Calculated properties

r²SCAN+U gives BiCoTeO6 (P-31c) a vibrational Helmholtz free energy at 50 K of 72 meV atom⁻¹, a vibrational Helmholtz free energy at 100 K of 70 meV atom⁻¹, a vibrational Helmholtz free energy at 200 K of 61 meV atom⁻¹, a vibrational Helmholtz free energy at 298 K of 45 meV atom⁻¹, a vibrational Helmholtz free energy at 600 K of -37 meV atom⁻¹ and a vibrational Helmholtz free energy at 1000 K of -202 meV atom⁻¹.